(10-10) InZr3 surface in P63/mmc, film thickness 10.8 Å by HSE06 -> WF 3.25 eV
(30-2) Sn4Nd2La3 surface in P21/c by r²SCAN+rVV10 -> WF 3.18 eV